First-principles data

P$_{\mathrm{Si}}$–H$_{\mathrm{i}}$ in quartz (SiO$_{2}$) (#154) was studied in HSE, where its binding energy E$_{b}$ (energy cost of separating the pair) for Fermi energy at mid-gap equals -0.33 eV and its binding energy E$_{b}$ (energy cost of separating the pair) for neutral defects equals 3.86 eV.
Ga$_{\mathrm{Si}}$–V$_{\mathrm{Si}}$ in 4H-SiC was studied in HSE (remark: Ga_Si–v_Si can rearrange into a lower defect; v_Si can rearrange into a lower defect), where its binding energy E$_{b}$ (energy cost of separating the pair) for (Ga$_{\mathrm{Si}}$–V$_{\mathrm{Si}}$)′′ formed from Ga$_{\mathrm{Si}}$′ + V$_{\mathrm{Si}}$′ equals -0.56 eV and its binding energy E$_{b}$ (energy cost of separating the pair) for (Ga$_{\mathrm{Si}}$–V$_{\mathrm{Si}}$)′′′ formed from Ga$_{\mathrm{Si}}$′ + V$_{\mathrm{Si}}$′′ equals -0.81 eV.
Within r²SCAN, F on O's site next to a vacancy of Hf in monoclinic HfO2 (P21/c) (remark: the host may rearrange around F_O–v_Hf(+1); the host may rearrange around v_Hf(0)) is found to have a binding energy E$_{b}$ (energy cost of separating the pair) for (F$_{\mathrm{O}}$–V$_{\mathrm{Hf}}$)$^{•}$ formed from F$_{\mathrm{O}}^{•}$ + V$_{\mathrm{Hf}}^{×}$ of 0.33 eV.
F$_{\mathrm{O}}$–In$_{\mathrm{Zn}}$ in ZnO was studied in r²SCAN, where its binding energy E$_{b}$ (energy cost of separating the pair) for (F$_{\mathrm{O}}$–In$_{\mathrm{Zn}}$)$^{••}$ formed from F$_{\mathrm{O}}^{•}$ + In$_{\mathrm{Zn}}^{•}$ equals -0.71 eV.
N on O's site next to Si on Ge's site in α-quartz GeO2 (P3121) was studied in HSE, where its binding energy E$_{b}$ (energy cost of separating the pair) for (N$_{\mathrm{O}}$–Si$_{\mathrm{Ge}}$)$^{•}$ formed from N$_{\mathrm{O}}^{•}$ + Si$_{\mathrm{Ge}}^{×}$ equals -0.13 eV, its binding energy E$_{b}$ (energy cost of separating the pair) for (N$_{\mathrm{O}}$–Si$_{\mathrm{Ge}}$)$^{×}$ formed from N$_{\mathrm{O}}^{×}$ + Si$_{\mathrm{Ge}}^{×}$ equals -0.29 eV and its binding energy E$_{b}$ (energy cost of separating the pair) for (N$_{\mathrm{O}}$–Si$_{\mathrm{Ge}}$)′ formed from N$_{\mathrm{O}}$′ + Si$_{\mathrm{Ge}}^{×}$ equals -0.41 eV.
Sr$_{\mathrm{La}}$–Y$_{\mathrm{La}}$ in hexagonal La$_{2}$O$_{3}$ (#164) was studied in HSE, where its binding energy E$_{b}$ (energy cost of separating the pair) for (Sr$_{\mathrm{La}}$–Y$_{\mathrm{La}}$)$^{×}$ formed from Sr$_{\mathrm{La}}^{×}$ + Y$_{\mathrm{La}}^{×}$ equals 0.17 eV and its binding energy E$_{b}$ (energy cost of separating the pair) for (Sr$_{\mathrm{La}}$–Y$_{\mathrm{La}}$)′ formed from Sr$_{\mathrm{La}}$′ + Y$_{\mathrm{La}}^{×}$ equals 0.01 eV.
Within HSE, As$_{\mathrm{C}}$–Sn$_{\mathrm{C}}$ in diamond (C) (remark: As_C–Sn_C(+1) may not be converged) is found to have a binding energy E$_{b}$ (energy cost of separating the pair) for Fermi energy at the valence band edge of -2.90 eV and a binding energy E$_{b}$ (energy cost of separating the pair) for Fermi energy at mid-gap of -2.90 eV.
Hf$_{\mathrm{Al}}$–Si$_{\mathrm{Al}}$ in θ-Al$_{2}$O$_{3}$ was studied in HSE, where its binding energy E$_{b}$ (energy cost of separating the pair) for Fermi energy at the valence band edge equals -0.42 eV, its binding energy E$_{b}$ (energy cost of separating the pair) for Fermi energy at mid-gap equals -0.42 eV, its binding energy E$_{b}$ (energy cost of separating the pair) for Fermi energy at the conduction band edge equals 1.33 eV and its binding energy E$_{b}$ (energy cost of separating the pair) for neutral defects equals 1.75 eV.
Within HSE, Sc$_{\mathrm{Al}}$–Sc$_{\mathrm{Al}}$ in AlN is found to have a binding energy E$_{b}$ (energy cost of separating the pair) for (Sc$_{\mathrm{Al}}$–Sc$_{\mathrm{Al}}$)$^{×}$ formed from Sc$_{\mathrm{Al}}^{×}$ + Sc$_{\mathrm{Al}}^{×}$ of -0.01 eV and a binding energy E$_{b}$ (energy cost of separating the pair) for (Sc$_{\mathrm{Al}}$–Sc$_{\mathrm{Al}}$)′ formed from Sc$_{\mathrm{Al}}^{×}$ + Sc$_{\mathrm{Al}}^{×}$ + e⁻ of 0.36 eV.
Ga on Hf's site next to Ta on Hf's site in HfZrO4 (Pc) (an ordered alloy) was studied in PBE0 (remark: some electrons of Ga_Hf–Ta_Hf(-4) may be the host's own; the host may rearrange around Ga_Hf–Ta_Hf(-4); some electrons of Ta_Hf(-3) may be the host's own), where its binding energy E$_{b}$ (energy cost of separating the pair) for (Ga$_{\mathrm{Hf}}$–Ta$_{\mathrm{Hf}}$)′′′′ formed from Ga$_{\mathrm{Hf}}$′ + Ta$_{\mathrm{Hf}}$′′′ equals -0.24 eV.
Within HSE, B$_{\mathrm{Ga}}$–Ga$_{\mathrm{i}}$ in GaN (remark: B_Ga–Ga_i(+3) has rearranged away from the named sites) is found to have a binding energy E$_{b}$ (energy cost of separating the pair) for (B$_{\mathrm{Ga}}$–Ga$_{\mathrm{i}}$)$^{•••}$ formed from B$_{\mathrm{Ga}}^{×}$ + Ga$_{\mathrm{i}}^{•••}$ of 3.31 eV.
Within HSE, V$_{\mathrm{O}}$–V$_{\mathrm{Zr}}$ in monoclinic ZrO$_{2}$ (remark: v_Zr can rearrange into a lower defect) is found to have a binding energy E$_{b}$ (energy cost of separating the pair) for Fermi energy at mid-gap of 3.06 eV.
Ca$_{\mathrm{La}}$–N$_{\mathrm{O}}$ in rhombohedral LaAlO$_{3}$ was studied in HSE (remark: the host may rearrange around Ca_La–N_O(+1); the host may rearrange around N_O(+2)), where its binding energy E$_{b}$ (energy cost of separating the pair) for (Ca$_{\mathrm{La}}$–N$_{\mathrm{O}}$)$^{•}$ formed from Ca$_{\mathrm{La}}$′ + N$_{\mathrm{O}}^{••}$ equals 0.85 eV.
Within HSE, N$_{\mathrm{O}}$–V$_{\mathrm{Sc}}$ in bixbyite Sc$_{2}$O$_{3}$ is found to have a binding energy E$_{b}$ (energy cost of separating the pair) for Fermi energy at mid-gap of 0.49 eV, a binding energy E$_{b}$ (energy cost of separating the pair) for Fermi energy at the conduction band edge of -1.44 eV and a binding energy E$_{b}$ (energy cost of separating the pair) for neutral defects of 4.37 eV.
Within HSE, Cl$_{\mathrm{Se}}$–V$_{\mathrm{Se}}$ in ZnSe (remark: the host may rearrange around Cl_Se–v_Se(0)) is found to have a binding energy E$_{b}$ (energy cost of separating the pair) for neutral defects of 0.63 eV.
S on Ge's site next to Sn on Ge's site in diamond-cubic Ge (Fd-3m) was studied in HSE, where its binding energy E$_{b}$ (energy cost of separating the pair) for (S$_{\mathrm{Ge}}$–Sn$_{\mathrm{Ge}}$)$^{••}$ formed from S$_{\mathrm{Ge}}^{••}$ + Sn$_{\mathrm{Ge}}^{×}$ equals 0.31 eV, its binding energy E$_{b}$ (energy cost of separating the pair) for (S$_{\mathrm{Ge}}$–Sn$_{\mathrm{Ge}}$)$^{•}$ formed from S$_{\mathrm{Ge}}^{•}$ + Sn$_{\mathrm{Ge}}^{×}$ equals 0.27 eV and its binding energy E$_{b}$ (energy cost of separating the pair) for (S$_{\mathrm{Ge}}$–Sn$_{\mathrm{Ge}}$)$^{×}$ formed from S$_{\mathrm{Ge}}^{×}$ + Sn$_{\mathrm{Ge}}^{×}$ equals 0.24 eV.